Computed values

Q: What does PBEsol+SOC give for U₄Te₃O₄ (space group No. 139)?
A: The largest spin moment on one atom is 2.072 μB and the largest orbital moment on one atom, in size is 1.744 μB.